Simulation summary

At the SevenNet-0 (machine-learned potential) level, AgSn3 (space group Pm-3m) shows a volume of the unit cell of 101.3 Å³ and a number of formula units Z of 1.
According to r²SCAN, Be2Ta2Ti (space group P4/mbm) has a volume of the conventional unit cell of 139.5 Å³ and a number of atoms in the cell of 10.
According to LDA, AlBP2 (space group P3m1) has a unit cell volume (Z = 1) of 61.93 Å³.
At the r²SCAN level, HfMo4Zr (space group F-43m) shows a conventional cell volume of 434.4 Å³ and a number of formula units Z of 4.